Formula, Space group, Theory, Shortest wavelength at which a waveguide's dispersion is anomalous [nm]
monoclinic RbIn₅S₈, C2/m, "MPB, on r2SCAN+rVV10 with the gap of HSE06", 784